Simulation summary

Formula, Space group, Case, Method, Remark, Result
Ti2MnPt9 intermetallic, P4/mmm, -, r²SCAN, -, energy above hull 0.0 meV/atom; cohesive energy 6.12 eV/atom; states at Fermi level 0.58 per eV per atom; unenhanced Sommerfeld coefficient 16.3 mJ/(mol K²); density 17.55 g/cm³; formation energy with spin-orbit coupling -0.791 eV/atom
aluminum tin oxide Al2Sn4O11, P-1, -, "r2SCAN+rVV10, quasi-harmonic to first order, at constant pressure, with the electrons' part, if any", -, heat capacity at constant pressure at 300 K by r2SCAN 303 J/(mol K)
Ta3VW4 intermetallic, P4/mmm, "(1 1 0) slab, d_slab = 6.7 Å", PBEsol+DMFT, -, electronic heat capacity coefficient γ 15.336 mJ/(mol K²)
beta-Hg3K2Ge2S8, -, -, r2SCAN+rVV10, -, vibrational entropy (50 K) 100 J/(mol K); vibrational entropy (100 K) 228 J/(mol K); vibrational entropy (200 K) 417 J/(mol K); vibrational entropy (298 K) 549 J/(mol K); vibrational entropy (600 K) 798 J/(mol K); vibrational entropy (1000 K) 986 J/(mol K)
ScHfRhIr intermetallic, F-43m, -, r²SCAN, -, energy above hull 18 meV/atom; cohesive energy 6.79 eV/atom; states at Fermi level 0.61 per eV per atom; unenhanced Sommerfeld coefficient 5.76 mJ/(mol K²); density 12.69 g/cm³; formation energy with spin-orbit coupling -1.050 eV/atom
La2MoC2, Pnma, -, r²SCAN, -, energy above hull 34 meV/atom; cohesive energy 5.98 eV/atom; states at Fermi level 0.51 per eV per atom; unenhanced Sommerfeld coefficient 6.05 mJ/(mol K²); density 6.63 g/cm³
zirconium cobalt gallium silicide Zr3Co3GaSi2, Pnma, -, PBEsol+DMFT at 600 K with a fixed double counting, -, "magnetic ions' share of the states at the poorer edge of the gap by DMFT, taken as 0 if there is no gap or a wide band sets it 0.00 %; electronic heat capacity coefficient by DMFT 19.8 mJ/(mol K²)"
NbHf4S8Te2, P3m1, under uniaxial strain of +2% in the [11-20] direction, PBEsol+DMFT, -, electronic heat capacity coefficient γ 12.62 mJ/(mol K²)
MgPd7Sb2As2, I4/mmm, -, r²SCAN, -, energy above hull 85 meV/atom; cohesive energy 3.84 eV/atom; states at Fermi level 0.43 per eV per atom; unenhanced Sommerfeld coefficient 12.1 mJ/(mol K²); density 8.44 g/cm³; formation energy with spin-orbit coupling -0.397 eV/atom
RhF3, R-3c, -, GGA-PBEsol, -, mean linear thermal expansion coefficient at 300 K 11.86 10⁻⁶/K; mean Grüneisen parameter at 300 K 0.792; heat capacity at constant pressure at 300 K 79.88 J/(mol K); entropy at 298.15 K 80.24 J/(mol K)
indium aluminum arsenide InAl3As4, P-43m, -, r²SCAN, -, vibrational entropy (50 K) 24.8 J/(mol K); vibrational entropy (100 K) 75.2 J/(mol K); vibrational entropy (200 K) 167.2 J/(mol K); vibrational entropy (298 K) 235.2 J/(mol K); vibrational entropy (600 K) 367.2 J/(mol K); vibrational entropy (1000 K) 467.2 J/(mol K)
titanium niobium carbide TiNb2C2, C2/c, -, r²SCAN, -, energy above hull 53 meV/atom; cohesive energy 7.26 eV/atom; states at Fermi level 0.66 per eV per atom; unenhanced Sommerfeld coefficient 7.80 mJ/(mol K²); density 6.64 g/cm³
"amorphous Hf-Al-O-N (cation ratio Hf:Al = 74:26, N/(N+O) = 0.34)", -, -, r2SCAN+rVV10, a learned potential made the glass, vibrational entropy at 300 K 2.29 k_B per atom; zero-point energy 73.0 meV/atom
titanium carbide Ti6C5, C2/m, -, PBEsol+DMFT at 600 K with a fixed double counting, -, "magnetic ions' share of the states at the poorer edge of the gap by DMFT, taken as 0 if there is no gap or a wide band sets it 0.00 %; electronic heat capacity coefficient by DMFT 7.93 mJ/(mol K²)"
sodium tantalum nitride NaTa3N5, Cmcm, -, r²SCAN, -, energy above hull 42 meV/atom; cohesive energy 6.60 eV/atom; states at Fermi level 0.26 per eV per atom; unenhanced Sommerfeld coefficient 5.49 mJ/(mol K²); density 9.98 g/cm³; formation energy with spin-orbit coupling -1.166 eV/atom
Sc4Pd5Pt intermetallic, C2/m, -, r²SCAN, -, energy above hull 42 meV/atom; cohesive energy 5.19 eV/atom; states at Fermi level 0.51 per eV per atom; unenhanced Sommerfeld coefficient 11.9 mJ/(mol K²); density 8.87 g/cm³; formation energy with spin-orbit coupling -0.948 eV/atom